DFT-r2SCAN gives In3GaSb4 in P-4m2 a conventional cell volume of 268.7 Å³ and a number of atoms in the cell of 8.
PET-OMAD-S (machine-learned potential) gives rhombohedral CdHg$_3$MgS$_5$ in #160 a conventional cell volume (hexagonal axes) of 738.4 Å³, a number of formula units Z of 3 and a volume per atom of 24.61 Å³.
MACE-MPA-0 (machine-learned potential) predicts that NaAg4Bi2 in R-3m has a conventional cell volume (hexagonal axes) of 503.8 Å³ and a number of formula units Z of 3.
DFT-PBEsol gives hexagonal AgAu$_3$Pd$_3$ in #176 a conventional cell volume of 222.5 Å³ and a number of atoms in the cell of 14.